HSE06 predicts that Ta₃BaSe₆ (P6₃/mcm) has a theoretical energy gap including spin-orbit interaction of 0.00 eV.

r2SCAN predicts that Am₇O₁₂ (R-3) has a net spin moment with SOC of 37.84 μB per formula unit.

r2SCAN gives PrH2 (Fm-3m) a C_abs/V of a small sphere in water (400–700 nm) of 14 μm²/μm³ and a C_abs/V of a small sphere in water (700–1350 nm) of 23 μm²/μm³.

HSE06 predicts that the (111) surface of half-Heusler YPdBi (F-43m) (ending in Y over Pd, from the bulk band edges) has a surface electron affinity (EA) of 2.81 eV.